DFT-r2SCAN run on Ir₄SrKSi₄ [P4/mmm, no. 123] finished: computed band-gap energy = 0.0 eV
DFT (LDA) run on Cu₃Pt [Pm-3m, no. 221], -1.2% uniaxial strain along [001] finished: computed band-gap energy = 0.0 eV; vs experimental value: unstrained Cu3Pt (ordered L1_2, Pm-3m): band gap = 0 eV (metallic, no gap)